Calculated properties

- monoclinic Ti3Ta2C4 in C2/m: PBEsol net magnetic moment 0.00 μB per formula unit
- Ba2FeTaO6 in P4/mmm: PBE (remark: other calculations of this phase find no net moment) net moment 4.25 μB per formula unit
- orthorhombic LaAgOF2 in Pnma: r²SCAN magnetic moment 0.00 μB per formula unit
- La2Ru2I in P63/mmc: r²SCAN+rVV10 (remark: the magnetic order is undecided) magnetic moment per formula unit 1.3 μB
- tetragonal V4Ir in I4/m: r²SCAN magnetic moment 0.00 μB per formula unit
- NaSiBO4 in P63: r²SCAN net magnetic moment 0.00 μB per formula unit
- triclinic NaZn3BO5 in P1: r²SCAN total magnetic moment per formula unit 0.00 μB
- Ba2RuO5 in I4mm: r²SCAN magnetic moment 0.00 μB/formula unit